Computed values

CsAgYBr6 (space group C2) | r²SCAN+rVV10 | hole effective mass along [010]: 13 m0 | effective hole mass mh along the reciprocal axis a*: 28 m0 | hole mass parallel to the c-axis: 30 m0
ZnTiO3 (space group Pnma) | MACE-MPA-0+D3(BJ) (machine-learned potential) | bulk modulus K: 195 GPa
Tl3Tm2BiTe6 (space group C2/m) | r²SCAN+rVV10 | electron DOS effective mass: 0.33 m0 | effective density of states in the conduction band at room temperature: 4.9e+18 per cm³ | energy of the next conduction band above the lowest one: 0.41 eV | effective mass of holes: 0.28 m0 | valence band DOS mass: 0.29 m0 | effective density of states in the valence band at room temperature: 3.9e+18 per cm³
MnPt5 (space group Cmmm) | r2SCAN | Mn 3d orbital occupancy per atom: 5.5 | occupied Mn 3d band centre relative to EF: -2.83 eV | Pt 5d orbital occupancy per atom: 9.0 | occupied Pt 5d band centre relative to EF: -3.42 eV
Sr2Ir4AlGe3 (space group P-4m2) | r2SCAN | real part of the relative permittivity at 633 nm: -2.1 | imaginary dielectric function ε2(633 nm): 16
NaLi2InF6 (space group R3) | HSE06 | atomic volume: 12.0 Å³ per atom
CsZnUS3 (space group Cmcm) | r²SCAN+rVV10 | Cs 5p orbital occupancy per atom: 6.0 | occupied Cs 5p band center relative to the valence band maximum: -10.19 eV | Zn 3d orbital occupancy per atom: 10 | occupied Zn 3d band center relative to the valence band maximum: -8.81 eV | U 6d orbital occupancy per atom: 2.1 | U 5f orbital occupancy per atom: 3.2
BaPt2As2 (space group C2/m) | HSE06 | computed Eg: 0.05 eV
Zr2TiV6Mn3 (space group Immm), [001] axis strained uniaxially by -1% | r2SCAN | a-axis lattice constant: 4.301 angstrom | b lattice parameter: 8.843 angstrom | cell parameter along the c axis: 8.917 angstrom | D_calc: 6.862 g/cm³ | mean nearest-neighbour distance: 2.517 angstrom | minimum first-shell distance around V: 2.430 angstrom
Ir3Si4 (space group Pnma), (310) surface | r2SCAN | γ_surf: 1.47 J m⁻²
HfSi2 (space group P6222) | r2SCAN | wavelength of the reflectance dip: 660 nm | reflectance at the dip minimum: 50 %
KNa2PO4 (space group I-42m) | PBEsol | lowest zone-center optical phonon frequency (negative if imaginary): 117.7 cm^-1 | mean high-frequency relative permittivity: 2.412 | n_avg (long-wavelength limit, mean over directions): 1.553 | birefringence n∥ − n⊥ relative to the optic axis: 0.012
Mo3Zn3C (space group Fd-3m) | r2SCAN | electric field gradient (EFG) Vzz at molybdenum nuclei: -11.5 ×10²¹ V/m² | ηQ(Mo): 0.33 | absolute value of eQV_zz/h at the molybdenum nucleus: 6.14 MHz | highest-frequency Mo NQR line: 1.81 MHz | electric field gradient (EFG) Vzz at carbon nuclei: 0.07 ×10²¹ V/m² | ηQ(C): 0.00
PNi2GaO6 (space group R3) | vdW-DF-cx+U | magnetic moment: 0.00 μB per atom
Ca3Al2Si3O12 garnet | r2SCAN | electronic dielectric constant: 3.05 | ε_ionic: 5.58 | n: 1.75 | double refraction: 0.000 | below-bandgap Fresnel reflectance: 0.074 | optical polarizability: 20.2 Å³ per formula unit [observed: refractive index 1.735 (grossular, at 589 nm)]
SrBi2B4O10 (space group P-1) | r2SCAN | electronic dielectric constant: 3.59 | ε_ionic: 9.25 | n: 1.89 | double refraction: 0.089 | below-bandgap Fresnel reflectance: 0.096 | optical polarizability: 23.2 Å³ per formula unit
(N2H6)(C2O2N8) (space group P-1) | r²SCAN+rVV10 shifted to the HSE06 gap | long-wavelength limit of the optical refractive index n∞: 1.82 | electronic dielectric constant: 3.33 | refractive index at a wavelength of 589 nm: 1.87 | long-wavelength birefringence: 0.465 | optical birefringence at 589 nm: 0.506 | Abbe number: 24
LaGe (space group Cmcm) | r2SCAN | ρa(300 K): 89 μΩ cm | resistivity ρb at room temperature: 54 μΩ cm | electrical resistivity along the c axis at room temperature: 64 μΩ cm [observed: LaGe (Pnma): resistivity 67 μΩ cm (298 K)]
Sc2Se3 (space group Fddd), Br on the Se site (BrSe), Wyckoff 16e, fractional coordinates (0.37, 0.12, 0.12), defect formation energy minimized over allowed chemical potentials | r²SCAN with HSE06 band edges (remark: further charges may be stable) | formation energy ΔEf with the Fermi level at the center of the bandgap: -0.34 eV
Li4Fe3CoAs4 (space group Pban), (001) surface | r2SCAN | γ_surf: 0.37 J m⁻²
ZnC4N6 (space group Pnma) | GW (G₀W₀@r²SCAN) | computed Eg: 7.69 eV
amorphous Al49Si28Hf23 oxynitride with 43% N | r²SCAN+rVV10 (remark: a learned potential made the glass) | average Z*(Al): 2.84 e | average Z*(Hf): 4.53 e | average Z*(N): -2.49 e | average Z*(O): -2.15 e | average Z*(Si): 3.20 e
RbNa2B6O10Br (space group Pnma) | r2SCAN | hole effective mass along [010]: 16 m0 | hole mass along the a-axis: 37 m0
Ni2In-type SrF2, at 3 GPa | HSE06 | computed Eg: 8.41 eV